Simulation summary

When La(111) bonded to PdSi(011) is calculated with r²SCAN+rVV10 (remark: this method failed its lab check), the work of interfacial separation per unit area is 3.11 J/m², the min(W$_{sep}$, 2γ_metal) is 1.70 J/m² and the θ$_{c}$ is 0 deg. When I4/mmm VNi3(112) on Fm-3m Au(111) is calculated with r²SCAN+rVV10, the interface separation energy is 3.35 J/m², the shortest interatomic distance across the interface is 2.48 Å and the Φ(VNi$_{3}$) − Φ(Au) is -0.164 eV. We ran r²SCAN+rVV10 on AlInAs$_{2}$(100) [zincblende (110)] covered by PaAs$_{2}$(001) (remark: this method failed a lab check: work of separation) and found that its interface separation energy is 1.11 J/m². We ran r²SCAN+rVV10 on P213 FeSi(110) on I-43m Li3NbO4(110) and found that its interface separation energy is 1.30 J/m², its shortest interatomic distance across the interface is 1.74 Å and its interface dipole is 2.08 eV. When ZrSe$_{3}$(001) covered by WB$_{2}$(0001) is calculated with r²SCAN+rVV10 (remark: this method failed a lab check: work of separation), the interface separation energy is 2.96 J/m². When LaNbO$_{4}$(22$\bar{1}$) covered by PtTe$_{2}$(0001) is calculated with r²SCAN+rVV10 (remark: this method failed a lab check: work of separation), the interface separation energy is 0.522 J/m². We ran r²SCAN+rVV10 on LiTa$_{3}$O$_{8}$(110) covered by InBO$_{3}$(10$\bar{1}$4) and found that its interface separation energy is 0.943 J/m², its shortest interatomic distance across the interface is 1.87 Å and its interface dipole is -0.386 eV. We ran r²SCAN+rVV10 on Cd(0001) bonded to Sr-terminated SrVO$_{3}$(001) and found that its work of interfacial separation per unit area is 0.72 J/m² and its min(W$_{sep}$, 2γ_metal) is 0.72 J/m². We ran r²SCAN+rVV10 on AlO$_{2}$H(100) covered by InGaAs$_{2}$(112) [zincblende (110)] and found that its interface separation energy is 0.528 J/m², its shortest interatomic distance across the interface is 2.27 Å and its interface dipole is 0.875 eV. When cubic GaN(110) covered by CuInTe$_{2}$(110) is calculated with r²SCAN+rVV10, the interface separation energy is 1.01 J/m², the shortest interatomic distance across the interface is 1.99 Å and the interface dipole is 0.04 eV. We ran r²SCAN+rVV10 on P4/nmm Ba2OTe(001) on R-3m GeSb2Te4(0001) and found that its interface separation energy is 0.36 J/m², its shortest interatomic distance across the interface is 3.72 Å and its interface dipole is -0.56 eV. We ran r²SCAN+rVV10 on P63/mmc Zr(0001) on P63mc CdSe(0001)A (remark: this method failed a lab check: work of separation) and found that its interface separation energy is 2.57 J/m². When Cd(0001) bonded to HfSi(111) is calculated with r²SCAN+rVV10, the work of interfacial separation per unit area is 1.43 J/m², the min(W$_{sep}$, 2γ_metal) is 0.92 J/m², the θ$_{c}$ is 0 deg and the vertical distance across the interface is 1.83 Å. We ran r²SCAN+rVV10 on triclinic HfZrO$_{4}$(101) [baddeleyite (-101)] covered by Ag$_{4}$SiO$_{4}$(111) and found that its interface separation energy is 1.41 J/m², its shortest interatomic distance across the interface is 2.02 Å and its interface dipole is -0.21 eV. When Fm-3m Al(110) on Cm AlGa3N4(010) [wurtzite (11-20)] is calculated with r²SCAN+rVV10 (remark: this method failed a lab check: work of separation), the interface separation energy is 1.90 J/m². We ran r²SCAN+rVV10 on A15 W(100) covered by tetragonal YSi$_{2}$(001) and found that its interface separation energy is 4.06 J/m², its shortest interatomic distance across the interface is 2.38 Å and its Φ(YSi$_{2}$) − Φ(W) is -0.59 eV. When Na$_{2}$Se(110) covered by CuGaS$_{2}$(101), fit 2 is calculated with r²SCAN+rVV10, the interface separation energy is 0.644 J/m², the shortest interatomic distance across the interface is 2.40 Å and the interface dipole is 1.63 eV. When ScNiBi(110) covered by NaI(110), fit 2 is calculated with r²SCAN+rVV10, the interface separation energy is 1.04 J/m², the shortest interatomic distance across the interface is 2.70 Å and the interface dipole is -1.38 eV. We ran r²SCAN+rVV10 on SrS(100) covered by Ge$_{2}$As$_{2}$Te$_{5}$(0001) and found that its interface separation energy is 0.33 J/m², its shortest interatomic distance across the interface is 3.44 Å and its interface dipole is 0.42 eV. We ran r²SCAN+rVV10 on Ga$_{2}$Se$_{3}$(010) covered by BaS(100) and found that its interface separation energy is 0.55 J/m², its shortest interatomic distance across the interface is 2.24 Å and its interface dipole is -1.71 eV. We ran r²SCAN+rVV10 on P4/nmm NdOCl(001) on P-3m1 CaMg2Bi2(0001) and found that its interface separation energy is 0.40 J/m², its shortest interatomic distance across the interface is 2.57 Å and its interface dipole is -0.53 eV. When KNdTe$_{2}$(10$\bar{1}$4) covered by Au(110) is calculated with r²SCAN+rVV10 (remark: this method failed a lab check: work of separation), the interface separation energy is 1.06 J/m². We ran r²SCAN+rVV10 on RuAl(110) on MgF2(101) (rutile structure) (remark: this method failed a lab check: a work of adhesion's change between two substrates) and found that its work of interfacial separation per unit area is 0.57 J/m², its min(W$_{sep}$, 2γ_metal) is 0.57 J/m² and its θ$_{c}$ is 142 deg. When MoO$_{3}$(100) covered by BaB$_{2}$Se$_{6}$(001) is calculated with r²SCAN+rVV10, the interface separation energy is 0.183 J/m², the shortest interatomic distance across the interface is 2.90 Å and the interface dipole is -0.814 eV. When hexagonal Si$_{3}$N$_{4}$(0001) covered by ε-GaSe(0001) is calculated with r²SCAN+rVV10, the interface separation energy is 0.41 J/m², the shortest interatomic distance across the interface is 2.73 Å and the interface dipole is -1.43 eV. When I4/mcm Zr2Ni(101) on Pnma LaBO3(101) is calculated with r²SCAN+rVV10 (remark: this method failed a lab check: work of separation), the interface separation energy is 1.33 J/m². When ScAl$_{3}$(110) covered by FeSn(10$\bar{1}$0) is calculated with r²SCAN+rVV10, the interface separation energy is 1.99 J/m², the shortest interatomic distance across the interface is 2.56 Å and the Φ(FeSn) − Φ(ScAl$_{3}$) is 0.69 eV. We ran r²SCAN+rVV10 on I-42d CuAlS2(110) on P-3m1 BaMg2As2(0001) and found that its interface separation energy is 0.90 J/m², its shortest interatomic distance across the interface is 2.36 Å and its interface dipole is 1.74 eV. When Pd$_{20}$Te$_{7}$(01$\bar{1}$2) covered by hexagonal NbN(10$\bar{1}$1) is calculated with r²SCAN+rVV10, the interface separation energy is 3.33 J/m², the shortest interatomic distance across the interface is 2.18 Å and the Φ(NbN) − Φ(Pd$_{20}$Te$_{7}$) is -1.17 eV. We ran r²SCAN+rVV10 on Ta(110) bonded to Ti-terminated Ti$_{5}$Si$_{3}$(0001) and found that its work of interfacial separation per unit area is 3.73 J/m², its min(W$_{sep}$, 2γ_metal) is 3.73 J/m², its θ$_{c}$ is 72 deg and its vertical distance across the interface is 1.24 Å. We ran r²SCAN+rVV10 on In(110) covered by TaMoN(001) and found that its interface separation energy is 1.19 J/m², its shortest interatomic distance across the interface is 3.02 Å and its Φ(TaMoN) − Φ(In) is -1.45 eV. When monoclinic BiVO$_{4}$(010) covered by Rb$_{2}$PtC$_{2}$(10$\bar{1}$0) is calculated with r²SCAN+rVV10, the interface separation energy is 0.519 J/m², the shortest interatomic distance across the interface is 2.83 Å and the interface dipole is -3.16 eV.